Calculated properties

According to r2SCAN, Ba2YAlO5 [P21/c] has an electrons per atom (filled shells, Ba 5p) of 5.9, a band centre from the valence band top (filled shells, Ba 5p) of -10.64 eV, an electrons per atom (filled shells, Y 4d) of 1.3, a band centre from the valence band top (filled shells, Y 4d) of -1.91 eV, an electrons per atom (filled shells, Al 3p) of 0.8 and a band centre from the valence band top (filled shells, Al 3p) of -2.46 eV. At the r2SCAN level, FePTe [P21/c] shows an elastic constant (C46) of -24.3 GPa. At the r2SCAN level, AgZn4Al5 [C2/m] shows a resistivity times mean free path along worst axis of 8.20 ×10⁻¹⁶ Ω m². According to r2SCAN, ZnPd3Se4 [P-43n] has a shear modulus of 30 GPa and a Young's modulus of 81 GPa. According to HSE06, Mg2Y3Zn [P-3m1, no. 164] (remark: without LO-TO splitting) has a highest zone-center phonon frequency of 236 cm⁻¹. At the r2SCAN+rVV10 level, tetragonal NiF2(100)/hexagonal BeO(11-20) shows a work of separation of 1.33 J/m², a shortest distance across of 1.64 Å and an interface dipole of 1.08 eV. According to r2SCAN, MgB2C2 [Cmce, no. 64] (at 600 K) has a cubic forces at classical thermal displacements percent of harmonic of 14, a four phonon percent of heat carrying phonons scattering of 8 and a tunnelling percent of conductivity of 16. According to rVV10, W2O2Cl5F [C2/m, no. 12] has a bulk modulus of 35 GPa. At the HSE06 level, Mg2CdZnO4 [I-42m, no. 121] (remark: doubtful: it includes the strain energy of another functional's geometry) shows a formation energy of -2.0 eV per atom. At the r2SCAN level, lithium calcium germanate [I-42m, no. 121] (at 600 K) shows a lattice thermal conductivity within one 100 nm grain (a) of 3.7 W/(m K), a lattice thermal conductivity within one 100 nm grain (b) of 3.7 W/(m K) and a lattice thermal conductivity within one 100 nm grain (c) of 2.4 W/(m K). According to r2SCAN, Ba6In2O [Fm-3m, no. 225] has an elastic constant (C11) of 33.0 GPa, an elastic constant (C12) of 15.6 GPa and an elastic constant (C44) of 12.9 GPa. According to r2SCAN, MnInCr4S8 [F-43m] has a magnetisation of 0.34 T and a spin polarisation at Fermi level of 85 %. At the r2SCAN level, cerium metal [Cmcm, no. 63] shows a wavelength (dip in reflectance) of 480 nm and a reflectance (dip in reflectance) of 65 %. According to BEEF-vdW, SnGeSeTe [R3m, no. 160] (-3% biaxial strain in the (0001) plane) has a volume of 30 Å³ per atom. At the M05 level, Mg6Hg4SeSTe8 [Pm, no. 6] shows a calculated band gap of 2.4 eV. At the r2SCAN level, Sc8PSe3S3 [R-3m, no. 166] shows a shear modulus of 54.4 GPa, a Young's modulus of 135 GPa, a Poisson ratio of 0.24, a density of 4.03 g/cm³, a hydrostatic bulk modulus of 86.1 GPa and a universal anisotropy index of 0.49.